In the lab, CsHSO4 (P21/c) shows a density of 3.352 g/cm³ (289 K). Calculations on cesium bisulfate (P2₁/m) with r²SCAN yield an energy above the ground-state hull of 11 meV atom⁻¹, an E_coh per atom of 4.14 eV atom⁻¹ and a volumetric mass density of 3.37 g/cm³.

With r2SCAN+SOC, we obtain for CrNi₃Sb₄ (P3̄m1) a MCA constant of -0.31 MJ/m³, a magnetocrystalline anisotropy energy of -0.28 meV per magnetic atom and a net spin magnetization of 0.30 T.

Calculations on Cu₂O₄Zn (I4₁/a) with r2SCAN shifted to the HSE06 gap yield an ordinary refractive index at 589 nm of 4.50 and a c-axis refractive index at 589 nm of 4.21.

Calculations on the point defect P_S in Be₂SSe (I4̄2d) with HSE yield a (1+/0) thermodynamic transition level above the valence band edge of 0.17 eV, a donor ionization energy (1+/0) of 3.53 eV, an acceptor ionization energy (0/1-) of 0.97 eV and a (0/1-) thermodynamic transition level below the conduction band edge of 2.73 eV.

With MACE-MPA-0 (machine-learned potential), we obtain for BBiS₄Sr (C2/m) (+1.2% (100) biaxial strain) a volume of 24 Å³/atom.

With r2SCAN+rVV10, we obtain for Ag₃Cl₁₀K₄ (I4/mmm) a plasma frequency of 2.51 eV, a Fermi velocity v_F (rms) of 5.09 ×10⁵ m/s, a resistivity–mean free path product (ρλ) of 44.3 ×10⁻¹⁶ Ω m², a smallest intraband plasma frequency of 0.29 eV, a largest principal plasma frequency of 3.07 eV and a best-axis ρλ of 29.8 ×10⁻¹⁶ Ω m².

Calculations on AgBa₂Se₅Zr (Cmc2₁) with r2SCAN+rVV10 yield a plasma frequency of 1.52 eV, a Fermi velocity v_F (rms) of 2.55 ×10⁵ m/s, a resistivity–mean free path product (ρλ) of 56.5 ×10⁻¹⁶ Ω m², a smallest intraband plasma frequency of 0.55 eV, a largest principal plasma frequency of 2.02 eV and a best-axis ρλ of 33.7 ×10⁻¹⁶ Ω m².

Calculations on AgCuF₆Ni (P3̄1c) with HSE yield a theoretical direct gap E_g^dir of 1.18 eV.

Calculations on Cd₂HgSe₃ (Cc) with r2SCAN and r2SCAN+rVV10 yield a static ε_r of 14.

Calculations on the point defect V_O in β-BaO₈P₂Zr (2d (1/3, 2/3, z) with z = 0.05) with r2SCAN with HSE06 band edges (remark: further charges may be stable; The perfect crystal gains by a distortion that a defect or a carrier set off in another calculation, so it is probably unstable at 0 K, and these numbers are for the undistorted form) yield a ZPL of the conduction-band-to-defect transition (initial charge state +1) of 2.89 eV, a Franck–Condon shift for electron capture at charge +1 of 1.95 eV, a mean phonon energy of the q → q − 1 electron-capture transition with q = +1 of 79 meV and a classical NMP barrier (e⁻ capture, initial charge state +1) of 0.11 eV.

Calculations on La₃Sb (Pm3̄m) with r2SCAN+rVV10 yield an unscreened intraband plasma energy of 4.95 eV, an energy of the lowest plasmon mode of 10.69 eV, a plasmonic quality factor −ε_1/ε_2 at 633 nm of 0.82, a solar energy absorption of an opaque layer of 32 %, a T_vis of a 10 nm film of 36 % and an absorptive part ε_2 of the interband dielectric function averaged from 800 to 2500 nm of 47.

Calculations on AlHNaP (P6₃mc) (P = 10 GPa) with GGA-PBEsol yield a frequency of the lowest Γ-point optical mode (negative values denote imaginary frequencies) of 118.2 cm-1, a ⟨ε_∞⟩ of 6.494, a directionally averaged long-wavelength refractive index of 2.548 and a birefringence Δn (n_e − n_o) of -0.336.